Crystal & Space group & Case & Theory & Remark & Result \\
\hline
Cs$_2$PdTeS & Imm2 & - & DFT-HSE06 & - & calculated E$_g$ (direct) 2.38 eV; calculated band-gap energy (incl. SOC) 1.72 eV; calculated direct gap E$_g$,dir with spin-orbit coupling included 2.16 eV \\
Ba$_2$Cu$_6$As$_3$ & P$\bar{6}$2m & - & DFT-r2SCAN & - & imaginary dielectric function ε$_2$ (interband only) at 0.5 eV 4.1; imaginary dielectric function ε$_2$ (interband only) at 0.75 eV 4.1; imaginary dielectric function ε$_2$ (interband only) at 1 eV 9.9; imaginary dielectric function ε$_2$ (interband only) at 1.25 eV 7.7; imaginary dielectric function ε$_2$ (interband only) at 1.5 eV 10; imaginary dielectric function ε$_2$ (interband only) at 2 eV 15 \\
K$_2$LiCaBr$_5$ & Cmc2$_1$ & - & r²SCAN+rVV10 & - & energy above the convex hull 5 meV atom⁻¹; cohesive energy 3.50 eV/atom; mass per unit volume 3.22 g/cm^3 \\
MgPd$_2$Ag$_6$ & C2/m & - & DFT-r2SCAN & - & 450 nm reflectance 53 %; 550 nm reflectance 60 %; 633 nm reflectance 73 %; 650 nm reflectance 76 % \\
Ca$_2$Pd$_2$Zn$_3$ & C2/m & - & DFT-r2SCAN & - & elastic constant C$_{44}$ 44.7 GPa; elastic constant C$_{55}$ 28.4 GPa; elastic constant C$_{66}$ 24.9 GPa; elastic constant C$_{15}$ 3.9 GPa; elastic constant C$_{25}$ 7.2 GPa; elastic constant C$_{35}$ 15.7 GPa \\
BaAlGeF & P4/nmm & (101) surface, 7.7 Å film & DFT-r2SCAN & - & mean nearest-neighbour distance 2.527 Å; z$_{max}$ − z$_{min}$ of the slab's atomic positions 6.755 Å; minimum interatomic distance 2.473 Å \\
V$_4$AlC$_2$ & Cmcm & - & DFT-r2SCAN & - & ρλ product along the least favorable axis 32.3 ×10⁻¹⁶ Ω m² \\
ScSi/Si (110) Schottky contact, with interfacial Pt & - & - & r²SCAN with HSE06 band edges & this method failed its lab check & n-type Schottky barrier 0.61 eV; p-type Schottky barrier 0.51 eV \\